hybrid DFT (HSE06) run on KIBr [I4/mmm] finished: computed band gap = 2.61 eV
r2SCAN+rVV10 run on Ag1 Hg1 O2 [P2₁/c] finished: computed band gap = 0.00 eV
GLLB-SC run on BaAl4Se7 [Pc], on the r2SCAN+rVV10 structure finished: computed band gap = 4.48 eV
DFT (r2SCAN) run on Gd1 O6 V3 [P2₁2₁2₁] finished: computed band gap = 0.50 eV
DFT (r2SCAN) run on Zr5NbN6 [C2/m] finished: computed band gap = 0.00 eV
SCAN+rVV10 run on As5 In6 P1 [P4̄m2] (remark: doubtful: the gap is so narrow that the bands may be crossed or inverted) finished: computed band gap = 0.02 eV
DFT (PBEsol) run on BaAg2SiTe3Se [Cmm2] finished: computed band gap = 0.00 eV
r2SCAN+D3 run on chalcocyanite (copper sulfate) finished: computed band gap = 1.14 eV
DFT (r2SCAN) run on C1 K1 N1 O1 [R3m] finished: computed band gap = 4.87 eV
dielectric-dependent hybrid r2SCAN run on AlN (aluminum nitride) [P6₃mc] finished: computed band gap = 6.71 eV; vs observed: AlN (wurtzite, P63mc): band gap 6.2 eV (298 K)
DFT (PBEsol) run on Li3 Nb2 Pt1 [Pmm2] finished: computed band gap = 0.00 eV
hybrid DFT (HSE06) run on orthorhombic La₂TiO₅ finished: computed band gap = 5.13 eV
hybrid DFT (HSE06) run on F6 Li1 Pd1 [R3̄] finished: computed band gap = 0.90 eV
r2SCAN+D3(BJ) run on Cu3 Pd3 Pt1(0001) [R3̄], 8.7 Å film finished: computed band gap = 0.00 eV
hybrid DFT (HSE06) run on CsCrO3Cl [Pnma] finished: computed band gap = 4.39 eV
hybrid DFT (HSE06) run on ordered Na₀.₅Li₀.₅InI₂ [P2/m] finished: computed band gap = 2.15 eV
rev-vdW-DF2 run on 16H polytype of cadmium iodide [P6₃mc], free-standing 2D crystal, 3 layers finished: computed band gap = 2.29 eV; vs observed: bulk CdI2 (phase not stated): band gap 3.1 eV (bulk)
hybrid DFT (HSE06) run on PdIn5S8 [F-43m] finished: computed band gap = 0.00 eV
hybrid DFT (HSE06) run on Pt3 V1 [Fmmm] finished: computed band gap = 0.00 eV
HSE12 run on Ca1 Sr2 [I4/mmm] finished: computed band gap = 0.00 eV
r2SCAN+rVV10 run on Bi1 Ga2 Mg5 [I4/mmm], -0.8% biaxial strain in the (001) plane finished: computed band gap = 0.00 eV
hybrid DFT (HSE06) run on F2 Mo1 O4 Sn1 [P2₁/m] finished: computed band gap = 4.33 eV
hybrid DFT (HSE06) run on K2NaTlCl6 [P21/c] finished: computed band gap = 3.63 eV
DFT (r2SCAN) run on C2 N1 Nb4 Sn1 [P6̄m2] finished: computed band gap = 0.00 eV
hybrid DFT (HSE06) run on Be1 Li1 N4 P1 Sn1 [I4̄] finished: computed band gap = 4.06 eV
hybrid DFT (HSE06) run on Ce2 Gd1 Rb5 S8 [C2/m] finished: computed band gap = 2.32 eV
r2SCAN+rVV10 run on Na2Si7As6 [C2/m] finished: computed band gap = 0.74 eV
r2SCAN+rVV10 run on C8H20N6S2 [Cc] finished: computed band gap = 3.67 eV
hybrid DFT (HSE06) run on C₁₄H₁₄MnN₂O₅S₂ [C2/c] finished: computed band gap = 3.33 eV
HISS run on In1 N1 Sn3 [Pm3̄m] finished: computed band gap = 0.00 eV
DD-r2SCANH with spin-orbit coupling run on Cs5 P3 Sn1 [C2/m] finished: computed band gap = 1.51 eV
hybrid DFT (HSE06) run on BaGd2PdO5 [P4/mbm] finished: computed band gap = 3.95 eV